r²SCAN+rVV10 predicts that Cu$_{6}$Y$_{5}$LuGe$_{6}$ in P3m1 (spin polarisation off) has a mass per unit volume of 7.13 g/cm³, an energy of cohesion of 4.96 eV atom⁻¹ and a density of states at the Fermi energy of 0.208 per eV per atom.